DFT results

Calculations on Mg₃Ir intermetallic in P6₃/mmc with r²SCAN yield a bare conduction-electron plasma energy E_p of 4.93 eV, a smallest principal value of unscreened ħω_p of 4.83 eV, a lowest plasmon excitation energy of 13.94 eV, a localized surface plasmon resonance quality factor −ε_1/ε_2 at 633 nm of 0.16, a total solar absorptance of an opaque surface of 36 % and a daylight transmission at 10 nm thickness of 26 %. With r²SCAN+U, we obtain for VH₂P₃O₁₀ in P2₁/c an E_form of -2.23 eV/atom. Calculations on Oᵢ in K₂Ge(IO₃)₆ in R-3 with HSE yield an E(0/-2) - E_VBM of 2.32 eV and an E_CBM - E(0/-2) of 2.20 eV. With r²SCAN with HSE06 band edges, we obtain for Li_Zn in ZnGaAsS in R3m an E(0/-1) - E_VBM of 0.04 eV and an E_CBM - E(0/-1) of 1.87 eV. Calculations on Hᵢ in Be₄Te₃Se in P-4m2 with HSE yield an E(+1/-1) - E_VBM of 0.95 eV and an E_CBM - E(+1/-1) of 1.67 eV. Calculations on Y₂AlSn₂ intermetallic in P4/mbm with r²SCAN yield an average QTAIM atomic volume of Y of 17.9 Å³, an average QTAIM atomic volume of Al of 22.4 Å³ and an average QTAIM atomic volume of Sn of 33.8 Å³. Calculations on Ta3AsSe3 in P63/m with r²SCAN yield a C11 of 135 GPa, a C12 of 47.9 GPa, a C13 of 81.6 GPa, a C33 of 170 GPa and a C44 of 78.3 GPa. With HSE06 with r²SCAN's spin-orbit shift, we obtain for a GaSe/phosphorene heterobilayer a calculated band gap of phosphorene of 1.55 eV and a calculated band gap of GaSe of 2.98 eV. Calculations on holes in SrC₂O₄·H₂O in P-1 with r²SCAN+SOC (remark: The holes are so heavy that they may hop rather than move in bands, which the calculation assumes) yield a maximum PF/τ at 300 K of 12 ×10¹⁰ W/(m K² s), a maximum PF/τ at 600 K of 14 ×10¹⁰ W/(m K² s) and a maximum PF/τ at 900 K of 14 ×10¹⁰ W/(m K² s). With r²SCAN, we obtain for Ba₂TeO₅ in C2/c a band gap pressure coefficient of 65.2 meV/GPa, a calculated derivative of the band gap with respect to ln V of -5.98 eV, a calculated rate of change of the minimum vertical gap with the natural logarithm of volume of -5.98 eV and a hydrostatic bulk modulus of 91.8 GPa. Calculations on Zn₂SiSe₄ in I-42m with r²SCAN yield a static dielectric constant ε_0 of 9.0. With r²SCAN, we obtain for the hafnium cobalt aluminum silicide Hf₃CoAl₃Si₂ in P-62m a bulk modulus of 143 GPa. With r²SCAN with HSE06 band edges, we obtain for Gd_Si in zinc blende GeSi in F-43m (remark: 4f levels left out) an E(0/-1) - E_VBM of 0.58 eV and an E_CBM - E(0/-1) of 0.52 eV. With r²SCAN, we obtain for Ti₄TaCo intermetallic in Cmmm a Ti 3d projected DOS at the Fermi level (states/eV per Ti atom) of 1.00, a Ta 5d projected DOS at the Fermi level (states/eV per Ta atom) of 0.94 and a Co 3d projected DOS at the Fermi level (states/eV per Co atom) of 0.28. Calculations on Sc₂Zr₃Ru₂ intermetallic in C2/m with r²SCAN yield a Sc 3d projected DOS at the Fermi level (states/eV per Sc atom) of 1.10, a Zr 4d projected DOS at the Fermi level (states/eV per Zr atom) of 0.92 and a Ru 4d projected DOS at the Fermi level (states/eV per Ru atom) of 0.39. Calculations on Sc₂MnZn intermetallic in P4/mmm with r²SCAN yield a C11 of 105 GPa, a C12 of 42.5 GPa, a C13 of 63.2 GPa, a C33 of 93.7 GPa, a C44 of 61.3 GPa and a C66 of 58.2 GPa.